Calculations on Cs3CuCd2F9 (C2/m, no. 12) with r2SCAN yield a convex hull distance ΔE_hull of 20 meV/atom, a cohesive energy of the solid of 3.65 eV per atom and a density of 5.65 g/cm³.